First-principles data

1. HfRuAl5 [No. 123]: r2SCAN states at the Fermi level 0.35 per eV per atom
2. hexagonal NiAs (10-10) on cubic BaS (100): r2SCAN+rVV10 shortest distance across 2.44 Å, interface dipole 1.63 eV
3. Mo2Pd6Pt [No. 12]: r2SCAN unscreened plasma energy of free electrons 3.35 eV, least unscreened plasma energy over polarisations 2.82 eV, lowest plasmon 8.80 eV, plasmonic quality −ε1/ε2 at 633 nm 0.10, sunlight absorbed by an opaque piece 31 %, daylight through a 10 nm film 10 %
4. chalcopyrite silver gallium sulfide [No. 122], CB electrons: PBEsol on HSE06 bands drift mobility at 300 K (a) 490 cm²/(V s), drift mobility at 300 K (c) 510 cm²/(V s)
5. Mg5Rh3 [No. 65]: r2SCAN volume 15.8 Å³/atom
6. orthorhombic Gd2TiO5, temperature: 300, mass of: Gd, mass: 47.9: Boltzmann equation in r2SCAN+U, with Gd's mass set to 47.9 mean width of the phonons, as a share of their frequency, at 300 K by the Boltzmann equation in r2SCAN+U, with one element's mass changed 1.62 %, share of the lattice thermal conductivity that is tunnelling between modes at 300 K by the Boltzmann equation in r2SCAN+U, with one element's mass changed 7.82 %, share of the heat-carrying phonons' scattering that is by four-phonon collisions at 300 K by the Boltzmann equation in r2SCAN+U, with one element's mass changed 3.6 %, free path beyond which half of the heat is carried at 300 K by the Boltzmann equation in r2SCAN+U, with one element's mass changed 42.8 nm
7. palladium(II) bromide [No. 15], CB electrons: HSE06 with spin–orbit coupling highest power factor over relaxation time (with a coefficient of at least 100 microvolt per K, 300 K) 9.9 ×10¹⁰ W/(m K² s)
8. AlPuF6 [No. 225]: r2SCAN site moments (Pu) 4.39 μB
9. Ba3Si4 [P42/mnm]: r2SCAN thermal pressure at 300 K (a) 1.4 MPa/K, thermal pressure at 300 K (b) 1.4 MPa/K, thermal pressure at 300 K (c) 1.1 MPa/K
10. LuBi(BO3)2 [No. 148], B-site vacancy: HSE06 (remark: further charges may be stable) transition level above valence band (+2/+1) 0.62 eV, transition level below conduction band (+2/+1) 4.63 eV, transition level above valence band (+1/-1) 1.58 eV, transition level below conduction band (+1/-1) 3.67 eV, transition level above valence band (-1/-3) 1.89 eV, transition level below conduction band (-1/-3) 3.36 eV
11. LaNiRhSbP [No. 129]: r2SCAN states at the Fermi level per eV per atom of its element (P 3p) 0.13
12. HgBeS2 [No. 33]: r2SCAN field gradient Vzz (Be) 0.051 ×10²¹ V/m², field gradient's asymmetry (Be) 0.21, quadrupole coupling size (Be) 0.065 MHz, highest NQR line (Be) 0.033 MHz
13. iridium(III) sulfide [No. 60], Br atom occupying a S lattice site, site 8d at 0.15 0.11 0.39, in the growth that favours it most: r2SCAN with HSE06 band edges (remark: further charges may be stable) formation energy with Fermi level at valence band top (charge +1) 1.48 eV, formation energy with Fermi level at valence band top (charge 0) 3.15 eV
14. Sr3TeSe2 [No. 164]: r2SCAN+rVV10 highest phonon frequency 194 cm-1, highest longitudinal phonon frequency at gamma 194 cm-1, mean phonon frequency 112 cm-1, Debye temperature of the mean phonon frequency 215 K, widest phonon gap 0 cm-1, zero point energy 20.9 meV/atom
15. Co2PdAl3(1 1 0) surface [No. 123], 4.0 Å film: r2SCAN mean distance to the nearest neighbour 2.498 Å, distance between the film's outermost nuclei 2.157 Å, shortest distance between two atoms 2.476 Å
16. BaB2S6 [No. 64], at 600 K: r2SCAN lattice thermal conductivity within one 100 nm grain (a) 1.3 W/(m K), lattice thermal conductivity within one 100 nm grain (b) 1.1 W/(m K), lattice thermal conductivity within one 100 nm grain (c) 0.30 W/(m K)